With r2SCAN, we obtain for Mg2PtSi (P63/mmc) a density ρ of 6.69 g cm⁻³, a cohesive energy per atom of 4.11 eV atom⁻¹ and a total density of states (TDOS) at E_F of 0.20 per eV per atom. Calculations on LaGaSi (I41md) with r2SCAN yield a density ρ of 5.83 g cm⁻³, an E_compound − E_competing phases of -14 meV per atom, a cohesive energy per atom of 4.62 eV atom⁻¹ and a total density of states (TDOS) at E_F of 0.27 per eV per atom. With r2SCAN, we obtain for YCo2Ga (Pmma) a density ρ of 6.96 g cm⁻³, an E_compound − E_competing phases of 38 meV per atom, a cohesive energy per atom of 4.45 eV atom⁻¹ and a total density of states (TDOS) at E_F of 0.62 per eV per atom. With r2SCAN+rVV10, we obtain for Sn2SiO4 (Cmcm) a density ρ of 4.60 g cm⁻³, an E_compound − E_competing phases of 60 meV per atom and a cohesive energy per atom of 5.39 eV atom⁻¹. With PBEsol, we obtain for NbN (P-62m) a density ρ of 7.892 g cm⁻³, a mean nearest-neighbor separation of 2.075 Å, an a-axis lattice constant of 5.193 Å, a lattice constant c of 2.889 Å and a mean distance between the Nb site and its first-shell neighbors of 2.132 Å. Measurements on NbN (phase not stated) find a density of 8470 kg/m³. With r2SCAN, we obtain for Hg2Os2O7 (Fd-3m) a density ρ of 10.91 g cm⁻³, an E_compound − E_competing phases of -49 meV per atom, a cohesive energy per atom of 4.27 eV atom⁻¹ and a total density of states (TDOS) at E_F of 0.11 per eV per atom. Calculations on CaMg2Pt2 (I4/mmm) with r2SCAN yield a density ρ of 7.78 g cm⁻³, an E_compound − E_competing phases of 44 meV per atom, a cohesive energy per atom of 4.22 eV atom⁻¹ and a total density of states (TDOS) at E_F of 0.34 per eV per atom. With r2SCAN+rVV10, we obtain for CuGeI3 (Pm) a density ρ of 5.34 g cm⁻³ and a cohesive energy per atom of 2.73 eV atom⁻¹. With r2SCAN, we obtain for K2Sn2S5 (C2/c) a density ρ of 3.27 g cm⁻³, an E_compound − E_competing phases of -20 meV per atom and a cohesive energy per atom of 3.47 eV atom⁻¹. Experimentally, it has a density of 3.35 g/cm³ (monoclinic, X-ray). With r2SCAN, we obtain for Sr3WO6 (P21/c) a density ρ of 6.11 g cm⁻³, an E_compound − E_competing phases of 6 meV per atom and a cohesive energy per atom of 6.03 eV atom⁻¹. Calculations on ErMo2GaAl3 (Fmm2) with r2SCAN yield a density ρ of 7.17 g cm⁻³, an E_compound − E_competing phases of 32 meV per atom and a total density of states (TDOS) at E_F of 0.41 per eV per atom. Calculations on PdP4S5 (P21/m) with r2SCAN+rVV10 yield a density ρ of 2.82 g cm⁻³, an E_compound − E_competing phases of 105 meV per atom and a cohesive energy per atom of 3.60 eV atom⁻¹. With r2SCAN+rVV10, we obtain for SrIBr (Pbcm) a density ρ of 4.58 g cm⁻³, an E_compound − E_competing phases of 26 meV per atom and a cohesive energy per atom of 3.81 eV atom⁻¹. Calculations on ZrH (Fm-3m) (treated as non-magnetic) with r2SCAN yield a density ρ of 5.85 g cm⁻³, a cohesive energy per atom of 4.45 eV atom⁻¹ and a total density of states (TDOS) at E_F of 0.749 per eV per atom. With PBE, we obtain for LaNi2 (I41/amd) a density ρ of 7.31 g cm⁻³, an E_compound − E_competing phases of 19 meV per atom, a cohesive energy per atom of 4.90 eV atom⁻¹ and a total density of states (TDOS) at E_F of 0.93 per eV per atom. Calculations on Tl4SiS4 (Cc) with r2SCAN+rVV10 yield a density ρ of 6.67 g cm⁻³, an E_compound − E_competing phases of -26 meV per atom and a cohesive energy per atom of 3.57 eV atom⁻¹. In the lab, Tl4SiS4 (monoclinic) shows a density of 6.59 g/cm³ (calculated from lattice parameters, X-ray). With r2SCAN, we obtain for GdPt2 (Fd-3m) a density ρ of 16.08 g cm⁻³, a cohesive energy per atom of 6.27 eV atom⁻¹ and a total density of states (TDOS) at E_F of 0.48 per eV per atom. With r2SCAN, we obtain for pyrite-type RhSe2 a density ρ of 7.83 g cm⁻³, an E_compound − E_competing phases of 62 meV per atom, a cohesive energy per atom of 3.95 eV atom⁻¹ and a total density of states (TDOS) at E_F of 0.75 per eV per atom. Measurements on it find a density of 8.03 g/cm³ (pyrite, powder, experimental density). With r2SCAN, we obtain for Cr5ReB3 (Ima2) a density ρ of 9.13 g cm⁻³, an E_compound − E_competing phases of 44 meV per atom, a cohesive energy per atom of 5.08 eV atom⁻¹ and a total density of states (TDOS) at E_F of 0.70 per eV per atom. Calculations on Li4BaAl (P-3m1) with r2SCAN yield a density ρ of 1.98 g cm⁻³, an E_compound − E_competing phases of 33 meV per atom, a cohesive energy per atom of 2.04 eV atom⁻¹ and a total density of states (TDOS) at E_F of 0.45 per eV per atom. Calculations on MnO(OH)2 (Ama2) with r2SCAN+U yield a density ρ of 3.44 g cm⁻³ and an E_compound − E_competing phases of 127 meV per atom. In the lab, MnO(OH)2 (amorphous) shows a density of 2.58 g/cm³. Calculations on ScRhSi2 (Cmcm) with r2SCAN yield a density ρ of 5.62 g cm⁻³, an E_compound − E_competing phases of 50 meV per atom, a cohesive energy per atom of 5.60 eV atom⁻¹ and a total density of states (TDOS) at E_F of 0.24 per eV per atom. As measured, ScRhSi2 (ordered YZn3 type, Pnma) has a density of 5.62 g/cm³ (from lattice constants, X-ray diffraction). With r2SCAN, we obtain for YPdIn (P-62m) a density ρ of 7.89 g cm⁻³, an E_compound − E_competing phases of -44 meV per atom, a cohesive energy per atom of 4.44 eV atom⁻¹ and a total density of states (TDOS) at E_F of 0.76 per eV per atom. Calculations on Ca2Bi4O7I2 (Cm) with r2SCAN+rVV10 yield a density ρ of 6.91 g cm⁻³ and a cohesive energy per atom of 4.17 eV atom⁻¹. With r2SCAN, we obtain for GdLuO3 (Pnma) a density ρ of 9.96 g cm⁻³, an E_compound − E_competing phases of 81 meV per atom and a cohesive energy per atom of 7.08 eV atom⁻¹. Calculations on Zr2NF2 (P-3m1) with r2SCAN+rVV10 yield a density ρ of 6.14 g cm⁻³, a cohesive energy per atom of 6.45 eV atom⁻¹ and a total density of states (TDOS) at E_F of 0.203 per eV per atom. Calculations on ReAlSi (I4mm) with r2SCAN yield a density ρ of 9.92 g cm⁻³, an E_compound − E_competing phases of -113 meV per atom and a cohesive energy per atom of 5.78 eV atom⁻¹. With r2SCAN+rVV10, we obtain for NaBaI3 (R-3) a density ρ of 3.99 g cm⁻³, an E_compound − E_competing phases of 80 meV per atom and a cohesive energy per atom of 3.31 eV atom⁻¹. With r2SCAN, we obtain for Dy2SiPo (R-3m) a density ρ of 8.23 g cm⁻³ and a total density of states (TDOS) at E_F of 0.112 per eV per atom. Calculations on SrHg3 (P63/mmc) with r2SCAN yield a density ρ of 10.51 g cm⁻³, a cohesive energy per atom of 1.26 eV atom⁻¹ and a total density of states (TDOS) at E_F of 0.52 per eV per atom. With PBE, we obtain for PtAlO2 (R-3m) a density ρ of 9.88 g cm⁻³, an E_compound − E_competing phases of 16 meV per atom, a cohesive energy per atom of 5.75 eV atom⁻¹ and a total density of states (TDOS) at E_F of 0.15 per eV per atom. Calculations on Pb2PtI6 (P21/c) with r2SCAN+rVV10 yield a density ρ of 6.37 g cm⁻³, an E_compound − E_competing phases of 73 meV per atom and a cohesive energy per atom of 2.81 eV atom⁻¹.